Simulation summary

compound, symmetry, method, remark, result
Ba2NiCuAs2, "P-6m2, No. 187", HSE06 hybrid DFT, -, volume of the unit cell 147.6 Å³; number of formula units Z 1
LaInO3, "P63cm, No. 185", HSE06 hybrid DFT, -, volume of the unit cell 467.7 Å³; number of atoms in the cell 30
In2GaP3, "P3m1, No. 156", GFN1-xTB (tight binding), -, volume of the unit cell 149.2 Å³; number of atoms in the cell 6
Si5C4Ge, "I-4, No. 82", r²SCAN+rVV10, -, volume of the unit cell 239.9 Å³; number of formula units Z 2; volume per atom 11.99 Å³
beta-SnTe, -, GGA-PBEsol, -, volume of the unit cell (Z = 4) 247.2 Å³
Y4Ga3Sn, "Pmm2, No. 25", GGA-PBEsol, -, volume of the unit cell (Z = 1) 192.3 Å³
BaSrLiRuO6, F-43m, r²SCAN+rVV10, -, volume of the unit cell (40 atoms) 490.7 Å³; volume per atom 12.27 Å³
Li3Mg2CdBi3, "Imm2, No. 44", r²SCAN+rVV10, -, volume of the unit cell (Z = 2) 465.8 Å³; volume per atom 25.88 Å³
Zn2CrSe4, "P-42m, No. 111", r²SCAN+rVV10, -, volume of the unit cell 181.4 Å³; number of formula units Z 1
(NH4)2SrFe(CN)6, P21/c, r²SCAN+rVV10, -, volume of the unit cell (Z = 2) 589.9 Å³; volume per atom 12.29 Å³
Rb2PbCd2Te4, "C2/m, No. 12", r²SCAN+rVV10, -, volume of the unit cell (18 atoms) 653.6 Å³
HgAl2Se2, "R-3m, No. 166", GGA-PBEsol, doubtful: it relaxed to a cell whose proportions differ from the given one's by over 8%, volume of the unit cell (hexagonal axes) 400.8 Å³; number of atoms in the cell 15; volume per atom 26.72 Å³
LiScF4, "I41/a, No. 88", r2SCAN meta-GGA, -, volume of the unit cell 248.2 Å³; number of atoms in the cell 24; volume per atom 10.34 Å³
CuInSn, "F-43m, No. 216", GGA-PBEsol, -, volume of the unit cell (12 atoms) 252.1 Å³
PtSiGe, "Pmn21, No. 31", TPSS, -, volume of the unit cell 101.3 Å³; number of formula units Z 2; volume per atom 16.88 Å³
YLu3Ni4Sb4, "P-43m, No. 215", PET-OMAD-S (machine-learned potential), -, volume of the unit cell 240.6 Å³; number of formula units Z 1; volume per atom 20.05 Å³
ZrSSe, "P3m1, No. 156", optB88-vdW, -, volume of the unit cell 73.32 Å³; number of atoms in the cell 3
Y3CuO6, "P-1, No. 2", r2SCAN meta-GGA, -, volume of the unit cell 128.6 Å³; number of atoms in the cell 10; volume per atom 12.86 Å³
MgLuLi2, "Fm-3m, No. 225", GGA-PBE, -, volume of the unit cell (Z = 4) 350.0 Å³
Sb8O11, "Cm, No. 8", r²SCAN+rVV10, -, volume of the unit cell (Z = 6) 2049 Å³
TiZr5, "C2/m, No. 12", PET-OMat-S (machine-learned potential), -, volume of the unit cell 264.1 Å³; number of atoms in the cell 12; volume per atom 22.01 Å³
AuAg2Cl3, Cmcm, GGA-PBEsol, -, volume of the unit cell 509.8 Å³; number of formula units Z 4
Sc2NS, P63/mmc, GGA-PBEsol, -, volume of the unit cell 111.6 Å³; number of atoms in the cell 8
Al5As3Se3, "Pmm2, No. 25", r²SCANh, -, volume of the unit cell (Z = 1) 263.9 Å³
Ta2NbSbO10, "Pmm2, No. 25", GGA-PBEsol, -, volume of the unit cell 173.6 Å³; number of atoms in the cell 14
WNiGa, "P-62m, No. 189", GGA-PBEsol, -, volume of the unit cell 119.2 Å³; number of formula units Z 3
CdHg3ZnTe5, Imm2, HSE06 hybrid DFT, -, volume of the unit cell 680.6 Å³; number of formula units Z 2
CaMgGa2Al, "I-4m2, No. 119", PET-OMat-S (machine-learned potential), -, volume of the unit cell (Z = 2) 213.4 Å³
CrMoO6, "P4mm, No. 99", PET-OMat-S (machine-learned potential), -, volume of the unit cell (8 atoms) 116.4 Å³; volume per atom 14.55 Å³
MgYCo4, "F-43m, No. 216", r²SCAN-L, -, volume of the unit cell (24 atoms) 342.9 Å³
SiSbS3, R-3, SevenNet-l3i5+D3(BJ) (machine-learned potential), -, volume of the unit cell (hexagonal axes) 662.5 Å³; number of formula units Z 6
K4PdPtAs4, "C2/m, No. 12", r²SCAN+rVV10, -, volume of the unit cell 547.2 Å³; number of formula units Z 2